1. MgTiPd2Bi2 (I-42d): r2SCAN with spin–orbit coupling valence spin splitting 0.00 meV, conduction spin splitting 0.00 meV
2. K2PbMgO4 (#10): r2SCAN with spin–orbit coupling valence spin splitting 0.00 meV, valence spin splitting coefficient α 0.00 eV Å, conduction spin splitting 0.00 meV, conduction spin splitting coefficient α 0.00 eV Å
3. NaCuThS3 (#63): r2SCAN with spin–orbit coupling valence spin splitting 0.00 meV, valence spin splitting coefficient α 0.00 eV Å, conduction spin splitting 0.00 meV, conduction spin splitting coefficient α 0.00 eV Å
4. BiSeI (#62): r2SCAN with spin–orbit coupling valence spin splitting 0.00 meV, valence spin splitting coefficient α 0.00 eV Å, conduction spin splitting 0.00 meV, conduction spin splitting coefficient α 0.00 eV Å
5. C19H11NO2 (Pc): r2SCAN with spin–orbit coupling valence spin splitting 0.00 meV, conduction spin splitting 0.00 meV
6. NbOI2Cl (#5): r2SCAN with spin–orbit coupling valence spin splitting 58 meV, valence spin splitting coefficient α 0.38 eV Å, conduction spin splitting 28 meV, conduction spin splitting coefficient α 0.10 eV Å
7. FeP4 (C2221): r2SCAN with spin–orbit coupling valence spin splitting 25 meV, conduction spin splitting 20 meV
8. CsAgPtF6 (#149): r2SCAN with spin–orbit coupling valence spin splitting 40 meV, conduction spin splitting 50 meV
9. Rb2Si2O5 (#15): r2SCAN with spin–orbit coupling valence spin splitting 0.00 meV, valence spin splitting coefficient α 0.00 eV Å, conduction spin splitting 0.00 meV, conduction spin splitting coefficient α 0.00 eV Å
10. C14H12Cl2N2O2Os (#15): r2SCAN with spin–orbit coupling valence spin splitting 0.00 meV, valence spin splitting coefficient α 0.00 eV Å, conduction spin splitting 0.00 meV, conduction spin splitting coefficient α 0.00 eV Å
11. NaCaB5O9 (#14): r2SCAN with spin–orbit coupling valence spin splitting 0.00 meV, valence spin splitting coefficient α 0.00 eV Å, conduction spin splitting 0.00 meV, conduction spin splitting coefficient α 0.00 eV Å
12. C26H30N4S4 (#2): r2SCAN with spin–orbit coupling valence spin splitting 0.00 meV, valence spin splitting coefficient α 0.00 eV Å, conduction spin splitting 0.00 meV, conduction spin splitting coefficient α 0.00 eV Å